When WAlGe (I4mm) is calculated with DFT-r2SCAN, the interband ε2 (3 eV) is 14 and the interband ε2 (5 eV) is 21. When CaGe₂S₂ (R3̄m) is calculated with r2SCAN+rVV10, the magnetic moment is 0.0 μB/atom. When kesterite Cu2ZnSnSe4 (I-4) is calculated with r2SCAN, harmonic, the top of the phonon spectrum by r2SCAN is 234 cm⁻¹, the lowest phonon among the waves that double the cell (negative if imaginary) by r2SCAN is 48 cm⁻¹, the ratio of the lowest phonon gap's upper edge to its lower (1 if there is no gap) by r2SCAN is 1.09, the root-mean-square displacement of Sn along one axis at 0 K by r2SCAN is 0.0387 Å, the mean frequency of Sn's vibrations by r2SCAN is 137 cm⁻¹ and the mean force constant of Sn by r2SCAN is 171 N/m. When a sheet of ordered W₀.₅Mo₀.₅O₃ (strained +0.8% along both in-plane axes) is calculated with LDA+SOC (remark: doubtful), the ionization potential is 8.5 eV. We ran DFT-r2SCAN on L21 LuCu₂In and found that its elastic constant (C11) is 144 GPa, its elastic constant (C12) is 81.7 GPa and its elastic constant (C44) is 63.0 GPa. We ran DFT-HSE06 on V4CrFe (P4/mmm) (-1% biaxial strain in the (001) plane) and found that its lowest optical phonon at the zone centre (negative if imaginary) is 127.6 cm⁻¹. We ran OFR2 on YScV2O8 (I-4) and found that its electron effective mass is 2.19 m_e. When Rb3TiBr6 (P21/c) is calculated with r2SCAN+U+rVV10 shifted to the HSE06 gap, the refractive index at long wavelengths is 1.75, the electronic permittivity is 3.05, the refractive index at 589 nm is 1.79, the birefringence at long wavelengths is 0.012, the birefringence at 589 nm is 0.015 and the Abbe number is 20. We ran DFT-r2SCAN on Mn₅Si (Amm2) and found that its elastic constant (C44) is 95.9 GPa, its elastic constant (C55) is 98.1 GPa and its elastic constant (C66) is 108 GPa. When MgNi₆Sn₆ (P6/mmm) is calculated with DFT-r2SCAN, the plasma frequency is 3.69 eV, the rms Fermi velocity is 3.90 ×10⁵ m/s, the resistivity times mean free path is 16.0 ×10⁻¹⁶ Ω m², the lowest plasma frequency is 3.04 eV, the highest plasma frequency is 4.72 eV and the resistivity times mean free path along best axis is 11.1 ×10⁻¹⁶ Ω m². When the ordered Sn₀.₁₂₅Ge₀.₈₇₅Te(112̄0) surface (R3m) (top layer Ge₄Te₄, then SnGe₃Te₄, from the bulk band edges) is calculated with r2SCAN+rVV10, the surface electron affinity is 4.2 eV. We ran SCAN+rVV10 on the CdSiN₂(010) surface (Pna2₁) (10.0 Å thin film) (remark: doubtful: it includes the strain energy of another functional's geometry) and found that its surface energy is 2.1 J/m2. When Mg2Hg2S3Se (R3m) is calculated with PET-OMat-S (machine-learned potential), the formation energy is -0.8 eV/atom. When ordered W₀.₅Mo₀.₅Se₂ (P6̄m2) is calculated with r2SCAN+rVV10, the gap slope with pressure is -86.7 meV/GPa, the computed gap slope with log volume is 3.38 eV, the computed least direct gap slope with log volume is -1.01 eV and the hydrostatic bulk modulus is 38.9 GPa. We ran r2SCAN+rVV10 on NdSeCl (Pnma) and found that its volume is 29 Å³/atom. We ran rev-vdW-DF2 on a sheet of CdBr₂ (cadmium bromide) and found that its electron affinity is 4.2 eV. We ran DFT-r2SCAN on Dy₃SnC (Pm3̄m) and found that its shear modulus is 68.4 GPa, its Young's modulus is 164 GPa, its Poisson ratio is 0.20, its density is 8.89 g/cm³, its hydrostatic bulk modulus is 89.5 GPa and its universal anisotropy index is 0.10. When LiNbSeO₆ (R3) is calculated with PET-OMat-S (machine-learned potential), the volume is 11 Å³/atom. We ran DFT-r2SCAN on Ca₃AlAs₃ (Pnma) and found that its rms displacement at 298 K (As, a) is 0.092 Å, its rms displacement at 298 K (As, b) is 0.086 Å and its rms displacement at 298 K (As, c) is 0.095 Å. We ran r2SCAN+rVV10 with HSE06 band edges on the F_O defect in C₉H₆CrO₃ (benzene chromium tricarbonyl) (P2₁/m) (4f (0.43, 0.06, 0.28), μi fixed by equilibrium with the decomposition products) and found that its formation energy with Fermi level in mid gap is 3.37 eV. We ran AM05 on AgMnZnAsTe₄ (I4̄) (remark: doubtful) and found that its electron effective mass is 2.76 m_e. When the S 2p core level of PtSnS (Pca2₁) (reference: 2H-TaS2, in space group 194) is calculated with DFT-r2SCAN, the binding energy from the valence band top is 161.58 eV, the binding energy shift is 0.77 eV, the initial state part of the shift is 0.81 eV and the screening part of the shift is -0.04 eV. When electrons in K₃SbSe₄ (potassium tetraselenoantimonate) (R3c) is calculated with HSE06 + SOC, the highest power factor over relaxation time (with a coefficient of at least 100 microvolt per K, 300 K) is 3.1 ×10¹⁰ W/(m K² s). We ran DFT-r2SCAN on Cd₃GeSe₂F₆ (C2/m) and found that its distance to the next valence band is 0.01 eV.